DFT results

Crystal  Space group  Method  Lattice thermal conductivity anisotropy κ$_{max}$/κ$_{min}$ at room temperature (r2SCAN+U, BTE)  Smallest principal value of the lattice thermal conductivity tensor at room temperature from the Boltzmann transport equation with r²SCAN+U [W/m·K]  Average frequency-normalised phonon broadening at room temperature at the r2SCAN+U level [%]  Directionally averaged κ$_{L}$ at room temperature (BTE, r2SCAN+U) [W/m·K]
Sn$_{5}$Li$_{4}$O$_{12}$  C2/c, No. 15  Boltzmann equation in r2SCAN+U  1.77  3.78  2.4  5.15